Computed values

With r²SCAN, we obtain for CaU3P4 (Cmmm) an energy above hull of 2 meV/atom, a cohesive energy of 5.35 eV/atom, a states at Fermi level of 0.74 per eV per atom, an unenhanced Sommerfeld coefficient of 13.92 mJ/(mol K²), a density of 7.74 g/cm³ and a formation energy with spin-orbit coupling of -1.362 eV/atom.

Calculations on YScAs2 (#166) with GGA-PBEsol yield a lowest optical phonon at the zone centre (negative if imaginary) of 155.1 cm⁻¹, a mean linear thermal expansion coefficient at 300 K of 9.926 10⁻⁶/K, a thermal expansion coefficient across the c axis at 300 K of 10.09 10⁻⁶/K, a thermal expansion coefficient along the c axis at 300 K of 9.591 10⁻⁶/K, a mean Grüneisen parameter at 300 K of 1.450 and a heat capacity at constant pressure at 300 K of 95.56 J/(mol K).

With r2SCAN+rVV10, harmonic, at constant volume, we obtain for RbSn3As3 (#62) a harmonic heat capacity at 298 K by r2SCAN of 168.0 J/(mol K).

With r²SCAN, we obtain for CuAl2AsSe2 (#119) a vibrational entropy (50 K) of 21.0 J/(mol K), a vibrational entropy (100 K) of 63.0 J/(mol K), a vibrational entropy (200 K) of 135.0 J/(mol K), a vibrational entropy (298 K) of 186.6 J/(mol K), a vibrational entropy (600 K) of 285.6 J/(mol K) and a vibrational entropy (1000 K) of 361.2 J/(mol K).

With r2SCAN+rVV10, we obtain for Ca3Sb4 (#63) an energy above hull of 56 meV/atom, a cohesive energy of 3.43 eV/atom, a states at Fermi level of 0.39 per eV per atom, an unenhanced Sommerfeld coefficient of 6.44 mJ/(mol K²), a density of 4.91 g/cm³ and a formation energy with spin-orbit coupling of -0.882 eV/atom.

With r²SCAN, we obtain for Cu3Sn alloyed with Al at 2 of 10 Sn positions a volume change on forming from the elements of -8.33 %, a heat of formation of -0.0382 eV/atom and an energy above competing phases of 0.023 eV/atom.

Calculations on SrGe2 (#166) with r²SCAN yield an energy above hull of 11 meV/atom, a cohesive energy of 3.75 eV/atom, a states at Fermi level of 0.09 per eV per atom, an unenhanced Sommerfeld coefficient of 0.60 mJ/(mol K²) and a density of 4.96 g/cm³.

With r²SCAN, we obtain for Sr2Pd6InGe (#12) an energy above hull of 79 meV/atom, a cohesive energy of 4.05 eV/atom, a states at Fermi level of 0.31 per eV per atom, an unenhanced Sommerfeld coefficient of 7.4 mJ/(mol K²) and a density of 7.62 g/cm³.